Simulation summary

Task: estimate the DFT-r2SCAN result for intermetallic Pd$_{15}$AlSn$_4$ [P4/mmm].
Answer: unit-cell volume 314.4 Å³, number of formula units Z 1 and volume per atom 15.72 Å³

Q: What does PET-OMAD-S (machine-learned potential) give for intermetallic RbNa$_2$Bi [Fm-3m]?
A: The cell volume V (16 atoms) is 508.8 Å³.

Q: What does DFT-PBEsol give for Cd$_4$S$_3$Se [P3m1]?
A: The unit cell volume is 205.1 Å³ and the number of formula units Z is 1.

Task: estimate the DFT-r2SCAN result for TiFeH$_4$ (titanium iron hydride) [R-3m].
Answer: unit cell volume (hexagonal axes) 120.1 Å³ and number of atoms in the cell 18

Q: What does DFT-r2SCAN give for SrPtRh$_2$O$_6$ (strontium platinum rhodium oxide) [Cmmm]?
A: The volume of the conventional unit cell (Z = 2) is 239.4 Å³ and the volume per atom is 11.97 Å³.

Task: estimate the PET-MAD-S 1.6 (machine-learned potential) result for Ag$_2$ZnBr$_4$ (silver zinc bromide) [Aem2].
Answer: cell volume V 834.8 Å³, number of formula units Z 4 and volume per atom 29.82 Å³

Q: What does SCAN give for AlPO$_4$ (aluminium orthophosphate) [P-6m2]?
A: The unit cell volume (Z = 1) is 89.82 Å³ and the volume per atom is 14.97 Å³.

Task: estimate the DFT-PBEsol result for SnO2 [P3221].
Answer: cell volume (Z = 3) 148.4 Å³ and volume per atom 16.49 Å³

Q: What does DFT-PBE give for ZrCr$_2$H$_2$ (zirconium chromium hydride) [I-4]?
A: The cell volume (Z = 4) is 206.0 Å³ and the volume per atom is 10.30 Å³.

Q: What does EAM (force field) give for Ti3MoAl2 [Cmmm]?
A: The unit-cell volume is 420.1 Å³ and the number of formula units Z is 4.

Task: estimate the DFT-PBEsol result for CsCl-type OsHf.
Answer: cell volume V (Z = 1) 33.40 Å³ and volume per atom 16.70 Å³

Task: estimate the r2SCAN+rVV10 result for YKGe$_2$Br$_8$ [P-1].
Answer: unit cell volume (12 atoms) 401.9 Å³ and volume per atom 33.49 Å³

Q: What does r2SCAN+U give for TaWO$_5$ (tantalum tungsten oxide) [C2/c]?
A: The volume of the conventional unit cell is 340.5 Å³ and the number of atoms in the cell is 28.

Q: What does DFT-r2SCAN give for Bi$_2$Si$_3$O$_9$ [P6$_3$/m]?
A: The unit cell volume (Z = 2) is 385.2 Å³.

Q: What does DFT-r2SCAN give for LiEu$_2$CuSb$_2$ (lithium europium copper antimonide) [Pmma]?
A: The cell volume V is 304.7 Å³, the number of atoms in the cell is 12 and the volume per atom is 25.39 Å³.

Task: estimate the DFT-r2SCAN result for NaCl (common salt) [P6$_3$/mmc].
Answer: volume of the unit cell (Z = 2) 88.48 Å³

Task: estimate the DFT-PBE result for ordered In$_{0.5}$Al$_{0.5}$Sb [R3m].
Answer: volume of the unit cell (hexagonal axes, 12 atoms) 397.6 Å³

Task: estimate the rev-vdW-DF2 result for W$_3$Se$_2$Te$_4$ [P3m1].
Answer: unit cell volume 220.6 Å³, number of atoms in the cell 9 and volume per atom 24.51 Å³

Q: What does vdW-DF-cx give for intermetallic BaMgIn$_2$ [Fm-3m]?
A: The unit cell volume (Z = 4) is 477.1 Å³.

Q: What does DFT-PBEsol give for intermetallic VNi$_2$Be [P6$_3$/mmc]?
A: The unit cell volume (Z = 2) is 86.24 Å³.

Task: estimate the DFT-PBEsol result for intermetallic Pd$_3$Au$_5$ [Cmmm].
Answer: unit cell volume 256.0 Å³ and number of atoms in the cell 16

Q: What does MACE-MPA-0 (machine-learned potential) give for alpha-sodium aluminum dioxide?
A: The volume of the conventional unit cell (hexagonal axes) is 117.6 Å³ and the number of formula units Z is 3.

Task: estimate the DFT-PBEsol result for Ta2W3Ge5Si5 [Cm].
Answer: volume of the conventional unit cell 435.5 Å³, number of atoms in the cell 30 and volume per atom 14.52 Å³

Task: estimate the r2SCAN+rVV10 result for Sn$_3$S$_4$Te$_2$ [P3m1].
Answer: cell volume 234.5 Å³ and number of formula units Z 1

Task: estimate the SCAN+rVV10 result for Ba$_2$FeZnN (barium iron zinc nitride) [P4/mmm] (remark: not the ground state; doubtful).
Answer: conventional cell volume 117.1 Å³ and number of atoms in the cell 5

Q: What does r2SCAN+rVV10 give for Al$_2$SiTe [I-42d]?
A: The unit cell volume is 419.5 Å³ and the number of formula units Z is 4.

Q: What does DFT-r2SCAN give for intermetallic WMoIrPt [Pmmm]?
A: The conventional cell volume (Z = 1) is 60.18 Å³.

Q: What does DFT-r2SCAN give for Ba$_4$ZnNb$_3$O$_{12}$ (barium zinc niobium oxide) [Im-3m]?
A: The unit-cell volume (Z = 2) is 551.2 Å³ and the volume per atom is 13.78 Å³.

Task: estimate the PET-MAD-S 1.6 (machine-learned potential) result for alpha-rubidium tetrafluoroaluminate [P4/mbm].
Answer: cell volume (12 atoms) 164.6 Å³ and volume per atom 13.72 Å³

Task: estimate the PET-OMAD-S (machine-learned potential) result for Sc$_2$Te$_3$ (scandium sesquitelluride) [Fddd].
Answer: volume of the conventional unit cell (80 atoms) 2284 Å³

Task: estimate the DFT-r2SCAN result for Li3(N3)Br2 [C2].
Answer: cell volume V 303.0 Å³, number of formula units Z 2 and volume per atom 18.94 Å³

Task: estimate the r2SCAN+D3(BJ) result for intermetallic Y$_2$ScIn$_2$ [P4/mbm].
Answer: unit cell volume 269.6 Å³ and number of formula units Z 2